Computed values

Compound & Symmetry & Theory & Bismuth 6s occupation number per atom & Normalized first moment of the occupied Bi 6s projected density of states about the VBM [eV] & Bismuth 6p occupation number per atom & Normalized first moment of the occupied Bi 6p projected density of states about the VBM [eV] & Tellurium 5s occupation number per atom & Normalized first moment of the occupied Te 5s projected density of states about the VBM [eV] \\
\hline
Bi2TeO6 & Cmce, No. 64 & r2SCAN & 1.8 & -7.88 & 1.3 & -3.42 & 0.7 & -9.91 \\